| crystal | space group | case | functional | remark | result |
|---|---|---|---|---|---|
| ordered FrMg₀.₅Zn₁.₅F₆ | #166 | - | r2SCAN meta-GGA | - | V_zz(Zn) -0.69 ×10²¹ V/m²; η_Q(Zn) 0.56; absolute value of the nuclear quadrupole coupling constant of zinc 2.03 MHz; Zn NQR frequency ν_NQR (highest line) 0.577 MHz |
| TiNi₄Ga intermetallic | #65 | - | GGA-PBEsol | without LO-TO splitting | highest-frequency Γ mode without LO–TO splitting 419 cm⁻¹ |
| BaLa2ZnO5 | I4/mcm | - | r2SCAN+rVV10 | - | formation energy from the elements -3.13 eV/atom |
| La₄NiSn intermetallic | #11 | - | r2SCAN meta-GGA | - | formation energy from the elements -0.44 eV/atom |
| Cu₃SbS₂ | #12 | - | r2SCAN meta-GGA | - | interband part of Im ε(ω) at a photon energy of 0.5 eV 26; interband part of Im ε(ω) at a photon energy of 0.75 eV 24; interband part of Im ε(ω) at a photon energy of 1 eV 16; interband part of Im ε(ω) at a photon energy of 1.25 eV 15; interband part of Im ε(ω) at a photon energy of 1.5 eV 10; interband part of Im ε(ω) at a photon energy of 2 eV 11 |
| CaZnGa intermetallic | #62 | - | r2SCAN meta-GGA | - | reflectance at a wavelength of 450 nm 57 %; reflectance at a wavelength of 550 nm 62 %; reflectance at a wavelength of 633 nm 56 %; reflectance at a wavelength of 650 nm 56 % |
| CaAuIn₄ intermetallic | #51 | - | r2SCAN meta-GGA | - | interband part of Im ε(ω) at a photon energy of 0.5 eV 127; interband part of Im ε(ω) at a photon energy of 0.75 eV 84; interband part of Im ε(ω) at a photon energy of 1 eV 56; interband part of Im ε(ω) at a photon energy of 1.25 eV 38; interband part of Im ε(ω) at a photon energy of 1.5 eV 31; interband part of Im ε(ω) at a photon energy of 2 eV 24 |
| AgHS | #39 | 2D sheet, 1 layer | GW (G0W0@r2SCAN) | - | calculated E_g^dir 4.120 eV |
| Pd₁₂AuSn₃ intermetallic | #123 | - | r2SCAN meta-GGA | - | average partial charge on palladium by Bader partitioning -0.21 e; average partial charge on gold by Bader partitioning -0.19 e; average partial charge on tin by Bader partitioning 0.89 e |
| manganese vanadium telluride (Mn₂V₃Te₈) | #12 | - | r2SCAN+rVV10 | - | minimum Mn–Te interatomic distance 2.72 Å; minimum V–Te interatomic distance 2.72 Å |
| SiGe7 | P-4m2 | -3% uniaxial strain along [110], other dimensions held | HISS | - | calculated E_g^dir 1.253 eV; strain-induced change in total energy 9.355 meV atom⁻¹; axial stress under uniaxial loading (tensile positive) -4.587 GPa |
| (010)-oriented alpha-OsP₄ surface | - | 14.0 Å film | MACE-MPA-0 (machine-learned potential) | - | surface energy 1.40 J/m² |
| ordered ZnSiAs₁.₅P₀.₅ | #5 | vacancy on the phosphorus sublattice | HSE06 hybrid DFT | - | charge-state transition level (+/0) referenced to the VBM 0.74 eV; charge-state transition level (+/0) under the CBM 1.05 eV; charge-state transition level (0/−) referenced to the VBM 0.75 eV; charge-state transition level (0/−) under the CBM 1.04 eV; charge-state transition level (−/2−) referenced to the VBM 1.65 eV; charge-state transition level (−/2−) under the CBM 0.14 eV |
| a-Si₀.₇₇Ca₀.₂₃OxNy (N/(N+O) = 0.18) | - | - | r2SCAN+rVV10 | a learned potential made the glass; this method failed its lab check; its conductivities tend to be low | harmonic (Allen-Feldman) thermal conductivity at 600 K 1.06 W/(m K) |
| K4LaPu3O12 | I4/mmm | - | r2SCAN meta-GGA | - | total m_s (with SOC) 6.64 μB per formula unit |
| rubidium silver copper fluoride (Rb₄AgCu₃F₁₂) | #139 | - | r2SCAN meta-GGA | - | electron effective mass in the ab plane 1.4 m_0; electron effective mass along c 4.2 m_0 |